PET-OMAD-S+D3(BJ) (machine-learned potential) gives CaZn4S4Se (space group R3m) a conventional cell volume (hexagonal axes) of 630.4 Å³ and a number of atoms in the cell of 30.